r2SCAN+rVV10 gives interstitial Cu in Li10PbHg5Sn4Te20 [I222] a change of the cell's net moment with one Cu atom added of 0.00 μB.